Computed values

IrBiAs in P21/c by HSE06+SOC => S (undoped, τ ∝ 1/DOS, 300 K) -94 uV/K, S (undoped, τ ∝ 1/DOS, 600 K) -102 uV/K, S (undoped, τ ∝ 1/DOS, 900 K) -98 uV/K
Y3NTe3 in P2_1/c by HSE06+SOC => S (undoped, τ ∝ 1/DOS, 900 K) 834 uV/K